Zr3AlN in #63 | PBEsol | unit cell volume (Z = 4): 341.9 Å³
Y2Ru3Si5 in #128 | r2SCAN | unit cell volume: 642.0 Å³ | number of atoms in the cell: 40
Heusler YAg2In | LDA+U | unit cell volume: 314.1 Å³ | number of atoms in the cell: 16 | volume per atom: 19.63 Å³
Nb2RuFe in P4/mmm | PBEsol | volume of the conventional unit cell (4 atoms): 59.06 Å³
Sr2Ca2Sb2S in #139 | HSE06 | cell volume V: 462.3 Å³ | number of atoms in the cell: 14
cubic Laves phase ZrFe2 | PBEsol | conventional cell volume: 331.1 Å³ | number of formula units Z: 8
Sc4SnSe2S in #74 | r2SCAN | conventional cell volume (Z = 4): 674.6 Å³
Fe4Pd3 in #139 | MACE-MPA-0 (machine-learned potential) | volume of the conventional unit cell (14 atoms): 192.7 Å³ | volume per atom: 13.76 Å³
AgInSn2 in #187 | TPSS | conventional cell volume: 208.7 Å³ | number of formula units Z: 2 | volume per atom: 26.09 Å³
AgTl4AlSe8 in P-42m | optPBE-vdW | conventional cell volume (Z = 1): 427.6 Å³ | volume per atom: 30.54 Å³
HgMg3SeTe3 in #38 | MACE-MPA-0 (machine-learned potential) | volume of the unit cell: 529.7 Å³ | number of atoms in the cell: 16
In3CuO in #127 | r2SCAN+D3(BJ) | conventional cell volume (10 atoms): 189.3 Å³
Sr2SnHfO6 in P4/mmm | SevenNet-0 (machine-learned potential) | volume of the unit cell (Z = 1): 140.5 Å³ | volume per atom: 14.05 Å³
In6As5N in #157 | PBEsol | conventional cell volume: 306.7 Å³ | number of formula units Z: 1 | volume per atom: 25.56 Å³
Rh5Ge3 in #55 | PBEsol | volume of the unit cell (16 atoms): 221.9 Å³
Ba2InTaO6 in Fm-3m | r2SCAN | cell volume: 572.8 Å³ | number of formula units Z: 4